1. Er2SmFe2In4 [P-1]: PBE cell volume 401.9 Å³, number of formula units Z 2, volume per atom 22.33 Å³
2. Fr2TlInCl6 [Fm-3m]: r2SCAN+SOC cell volume 1377 Å³, number of atoms in the cell 40
3. orthorhombic NiCrW [Imma]: PET-OMat-S (machine-learned potential) cell volume (Z = 4) 151.6 Å³
4. orthorhombic aluminum orthotantalate (AlTaO4) [Pbcn]: PBE cell volume (Z = 4) 247.0 Å³
5. Pt5Cu3 [P4/mmm]: r²SCAN cell volume (8 atoms) 111.4 Å³
6. monoclinic Cu2CeSr2Se5 [C2/m]: r²SCAN cell volume (Z = 2) 494.0 Å³
7. trigonal ordered GaTe0.5Se0.5 [P-3m1]: r2SCAN+D4 cell volume (8 atoms) 221.6 Å³
8. tetragonal Mn2NbTi [P4/mmm]: PBEsol cell volume (4 atoms) 53.11 Å³
9. tetragonal Ru2LaSi2N [I4/mmm]: HISS+SOC cell volume (Z = 2) 188.0 Å³
10. C54 titanium disilicide [Fddd]: HSEsol cell volume (24 atoms) 326.5 Å³
11. orthorhombic AlGa26NbTi8BaO5 [Amm2]: r²SCAN cell volume 1281 Å³, number of atoms in the cell 84
12. rhombohedral Pu3ScCs2O12 [R-3m]: r²SCAN cell volume (hexagonal axes, Z = 3) 963.9 Å³
13. tetragonal Ba2NaH5 [I4mm]: r²SCAN cell volume 277.8 Å³, number of formula units Z 2
14. Tl2Cu11Se7 [I4/mmm]: r²SCAN cell volume 734.8 Å³, number of atoms in the cell 40
15. cubic metallic silver (Ag) [Fm-3m]: r²SCAN cell volume (4 atoms) 69.26 Å³, volume per atom 17.32 Å³
16. K2NiF4-type Ca2GeO4 [I4/mmm]: r²SCAN cell volume 163.0 Å³, number of atoms in the cell 14
17. orthorhombic Al5Cu5Sr2 [Amm2]: r²SCAN cell volume (24 atoms) 438.7 Å³
18. HfZr2Rh3 [Immm]: PBEsol cell volume (Z = 2) 210.7 Å³
19. hexagonal ruthenium monoboride (RuB) [P63/mmc]: r²SCAN cell volume 40.32 Å³, number of formula units Z 2
20. MgGeO2 [P4/nmm]: LDA cell volume 101.4 Å³, number of formula units Z 2
21. tetragonal Zn2SiSe4 [I-42m]: r²SCAN cell volume (14 atoms) 335.4 Å³
22. tetragonal WHfSi [P4/nmm]: r²SCAN cell volume 100.8 Å³, number of atoms in the cell 6
23. YN2 [Fm-3m]: PET-OMat-S (machine-learned potential) cell volume 168.2 Å³, number of atoms in the cell 12
24. trigonal Co2BaO6 [P-31m]: PBEsol cell volume 117.1 Å³, number of formula units Z 1
25. monoclinic bismuth orthoniobate (BiNbO4) [P21/c]: r2SCAN+rVV10 cell volume (24 atoms) 336.0 Å³, volume per atom 14.00 Å³
26. full-Heusler SnNi2Zr: BEEF-vdW cell volume 254.2 Å³, number of atoms in the cell 16
27. CuIrS4 [P21/c]: r²SCAN cell volume (Z = 2) 189.1 Å³
28. monoclinic SnAl2Ga2O8 [C2/m]: r2SCAN+D3(BJ) cell volume 287.1 Å³, number of formula units Z 2, volume per atom 11.04 Å³
29. rhombohedral Ge2Si7C [R3m]: r²SCAN cell volume (hexagonal axes) 558.4 Å³, number of formula units Z 3
30. rhombohedral Fe3LiO6 [R3]: PBE+U cell volume (hexagonal axes) 302.1 Å³, number of formula units Z 3
31. cubic InRh2Zn [Fm-3m]: PBEsol cell volume 235.7 Å³, number of atoms in the cell 16
32. monoclinic CeCaBr6 [C2/m]: r2SCAN+rVV10 cell volume 547.4 Å³, number of atoms in the cell 16